Simulation summary

[r²SCAN] ScLa5 (Cmmm): mean Bader basin volume (La) = 36.3 Å³, mean Bader basin volume (Sc) = 32.0 Å³